CuInMo2O8 [C2/c], at 600 K
functional: r2SCAN
median heat-carrier MFP: 5.4 nm
median group velocity v_g of the heat carriers: 2.5 km s⁻¹
median lifetime of heat-carrying phonons: 2.0 ps

δ′-niobium mononitride, at 600 K
functional: r2SCAN
median heat-carrier MFP: 91 nm
median group velocity v_g of the heat carriers: 4.2 km s⁻¹
median lifetime of heat-carrying phonons: 19 ps

Y2TeO6 [P21/c], at 300 K
functional: r2SCAN
median heat-carrier MFP: 37 nm
median group velocity v_g of the heat carriers: 3.0 km s⁻¹
median lifetime of heat-carrying phonons: 9.8 ps

SrScO(BO3) [Pnma], at 600 K
functional: r2SCAN
median heat-carrier MFP: 9.0 nm
median group velocity v_g of the heat carriers: 3.1 km s⁻¹
median lifetime of heat-carrying phonons: 3.0 ps

BaB2Se6 [Cmce], at 300 K
functional: r2SCAN
median heat-carrier MFP: 2.3 nm
median group velocity v_g of the heat carriers: 1.3 km s⁻¹
median lifetime of heat-carrying phonons: 1.9 ps

Rh2O3(II)-type iron(III) oxide, at 300 K
functional: r²SCAN+U
median heat-carrier MFP: 40 nm
median group velocity v_g of the heat carriers: 3.9 km s⁻¹
median lifetime of heat-carrying phonons: 8.5 ps

magnesia, at 300 K
functional: r2SCAN
median heat-carrier MFP: 43 nm
median group velocity v_g of the heat carriers: 5.9 km s⁻¹
median lifetime of heat-carrying phonons: 6.1 ps

monoclinic Cs₃BP₂ [C2/c, no. 15], at 300 K
functional: r²SCAN+rVV10
median heat-carrier MFP: 17 nm
median group velocity v_g of the heat carriers: 1.4 km s⁻¹
median lifetime of heat-carrying phonons: 11 ps

tetragonal InSnMoO₆ [P4₂nm, no. 102], at 600 K
functional: r²SCAN+U
median heat-carrier MFP: 23 nm
median group velocity v_g of the heat carriers: 3.6 km s⁻¹
median lifetime of heat-carrying phonons: 5.8 ps

tetragonal CoGaRhO₄ [P4₁22, no. 91], at 600 K
functional: r²SCAN+U
median heat-carrier MFP: 87 nm
median group velocity v_g of the heat carriers: 3.5 km s⁻¹
median lifetime of heat-carrying phonons: 22 ps

monoclinic NaPr₂OsO₆ [P2₁/c, no. 14], at 300 K
functional: r2SCAN
median heat-carrier MFP: 40 nm
median group velocity v_g of the heat carriers: 2.7 km s⁻¹
median lifetime of heat-carrying phonons: 14 ps

orthorhombic Al₃Te₃I [Pnma, no. 62], at 600 K
functional: r²SCAN+rVV10
median heat-carrier MFP: 10 nm
median group velocity v_g of the heat carriers: 1.3 km s⁻¹
median lifetime of heat-carrying phonons: 7.2 ps

orthorhombic calcium copper arsenate hydroxide [P2₁2₁2₁, no. 19], at 300 K
functional: r2SCAN
median heat-carrier MFP: 20 nm
median group velocity v_g of the heat carriers: 3.0 km s⁻¹
median lifetime of heat-carrying phonons: 6.5 ps

cubic NiCu₃ [Pm-3m, no. 221], at 300 K
functional: r2SCAN
median heat-carrier MFP: 10 nm
median group velocity v_g of the heat carriers: 2.6 km s⁻¹
median lifetime of heat-carrying phonons: 3.6 ps

orthorhombic lithium indium selenide, at 300 K
functional: r²SCAN+rVV10
median heat-carrier MFP: 94 nm
median group velocity v_g of the heat carriers: 1.5 km s⁻¹
median lifetime of heat-carrying phonons: 55 ps

orthorhombic MgMn₂V₂O₈ [Amm2, no. 38], at 300 K
functional: r²SCAN+U
median heat-carrier MFP: 14 nm
median group velocity v_g of the heat carriers: 2.9 km s⁻¹
median lifetime of heat-carrying phonons: 4.2 ps

trigonal Ba₃Hf₂ZrO₉ [P-3m1, no. 164], at 300 K
functional: r2SCAN
median heat-carrier MFP: 8.2 nm
median group velocity v_g of the heat carriers: 3.1 km s⁻¹
median lifetime of heat-carrying phonons: 4.5 ps

urusovite (CuAlO(AsO₄)), at 600 K
functional: r2SCAN
median heat-carrier MFP: 27 nm
median group velocity v_g of the heat carriers: 2.7 km s⁻¹
median lifetime of heat-carrying phonons: 8.8 ps

cubic ordered In₀.₇₅Al₀.₂₅P [P-43m, no. 215], at 300 K
functional: r2SCAN
median heat-carrier MFP: 430 nm
median group velocity v_g of the heat carriers: 2.5 km s⁻¹
median lifetime of heat-carrying phonons: 180 ps

LaSe2 [P21/c], at 600 K
functional: r²SCAN+rVV10
median heat-carrier MFP: 8.8 nm
median group velocity v_g of the heat carriers: 2.0 km s⁻¹
median lifetime of heat-carrying phonons: 4.0 ps

triclinic calcium pyrovanadate [P-1, no. 2], at 600 K
functional: r2SCAN
median heat-carrier MFP: 3.0 nm
median group velocity v_g of the heat carriers: 2.9 km s⁻¹
median lifetime of heat-carrying phonons: 1.0 ps

orthorhombic CeSi₃N₅ [P2₁2₁2₁, no. 19], at 300 K
functional: r2SCAN
median heat-carrier MFP: 130 nm
median group velocity v_g of the heat carriers: 3.5 km s⁻¹
median lifetime of heat-carrying phonons: 31 ps

cubic Ba₂AgTaO₆ [Fm-3m, no. 225], at 600 K
functional: r2SCAN
median heat-carrier MFP: 7.4 nm
median group velocity v_g of the heat carriers: 2.6 km s⁻¹
median lifetime of heat-carrying phonons: 3.2 ps

α-hafnium oxide phosphate, at 300 K
functional: r2SCAN
median heat-carrier MFP: 42 nm
median group velocity v_g of the heat carriers: 2.8 km s⁻¹
median lifetime of heat-carrying phonons: 11 ps

tetragonal praseodymium oxybromide [P4/nmm, no. 129], at 600 K
functional: r²SCAN+rVV10
median heat-carrier MFP: 7.2 nm
median group velocity v_g of the heat carriers: 2.5 km s⁻¹
median lifetime of heat-carrying phonons: 3.1 ps

ZrOTe [P4/nmm], at 600 K
functional: r²SCAN+rVV10
median heat-carrier MFP: 24 nm
median group velocity v_g of the heat carriers: 2.7 km s⁻¹
median lifetime of heat-carrying phonons: 7.8 ps

trigonal SrZrTeO₆ [P312, no. 149], at 300 K
functional: r2SCAN
median heat-carrier MFP: 25 nm
median group velocity v_g of the heat carriers: 2.5 km s⁻¹
median lifetime of heat-carrying phonons: 10 ps

HfS2 [R-3m], at 300 K
functional: r²SCAN+rVV10
median heat-carrier MFP: 62 nm
median group velocity v_g of the heat carriers: 2.9 km s⁻¹
median lifetime of heat-carrying phonons: 19 ps

CsBiO2 [C2/c], at 300 K
functional: r2SCAN
median heat-carrier MFP: 13 nm
median group velocity v_g of the heat carriers: 1.6 km s⁻¹
median lifetime of heat-carrying phonons: 9.0 ps

Sr2YMnS5 [Cmc21], at 600 K
functional: r2SCAN
median heat-carrier MFP: 6.6 nm
median group velocity v_g of the heat carriers: 2.2 km s⁻¹
median lifetime of heat-carrying phonons: 2.4 ps

monoclinic YScW₂N₆ [C2/c, no. 15], at 600 K
functional: r2SCAN
median heat-carrier MFP: 35 nm
median group velocity v_g of the heat carriers: 2.8 km s⁻¹
median lifetime of heat-carrying phonons: 11 ps

tetragonal Zn₄MnTe₄Se [I-4, no. 82], at 300 K
functional: r²SCAN+rVV10
median heat-carrier MFP: 210 nm
median group velocity v_g of the heat carriers: 2.1 km s⁻¹
median lifetime of heat-carrying phonons: 93 ps